V_Te[0] (site 1 of 3) in CdPb5Se3Te3 in P3m1 (36-atom host supercell) was studied in HISS+SOC, where its theoretical maximum bandgap in the neighbourhood of the Fermi energy equals 0.227 eV and its theoretical HOMO-LUMO energy gap ΔE_HL equals 0.227 eV.
Within DFT-r2SCAN, Ba5O(PO4)3 in P63/m is found to have an avg. on-site spring constant k of Ba of 105 N/m, an avg. on-site spring constant k of P of 980 N/m and an avg. on-site spring constant k of O of 280 N/m.
a-YLaOx (Y:La = 52:48) was studied in r2SCAN with HSE06's shift (remark: a learned potential made the glass), where its theoretical E_g (Tauc) equals 5.067 eV and its n at 633 nm equals 2.038.
Y2CeCaN4 in P2/m was studied in r2SCAN+SOC, where its electronic band gap at the r2SCAN+SOC level equals 0.81 eV.
A (001)-oriented surface of YbLiO2 in I41/amd (top layer O, then LiYb, from the bulk band edges) was studied in DFT-r2SCAN, where its surface ionisation energy equals 3.57 eV.
Zn4AgIr in C2/m was studied in DFT-r2SCAN, where its single-crystal elastic constant C11 equals 187 GPa, its single-crystal elastic constant C12 equals 95.9 GPa, its single-crystal elastic constant C13 equals 104 GPa, its single-crystal elastic constant C22 equals 193 GPa, its single-crystal elastic constant C23 equals 106 GPa and its single-crystal elastic constant C33 equals 158 GPa.
Within AMSET without the carriers' screening of phonons (r2SCAN's bands fitted to HSE06's, with spin-orbit coupling), TlIn3S3 in Pnnm (temperature: 600, bands: hse06, carriers: holes, doping: 19) is found to have a μ_h (AMSET, 600 K) of 5 cm² V⁻¹ s⁻¹, a second-best-axis μ_p at 600 K computed with AMSET of 6 cm² V⁻¹ s⁻¹, a relative contribution of polar optical phonons to hole scattering in the pure crystal at 600 K of 97 %, an intrinsic hole–polar-phonon scattering rate at 600 K of 300.7 per ps, a hole mobility at p = 10¹⁹ cm⁻³ and 600 K (AMSET) of 4 cm² V⁻¹ s⁻¹ and a hole conductivity σ_p from AMSET (10¹⁹ holes/cm³, 600 K) of 7 S/cm.
NaCuCdS2 in P3m1 (at 3 GPa) was studied in TASK (remark: doubtful), where its hole effective mass m_h* harmonically averaged over directions equals 0.473 m0.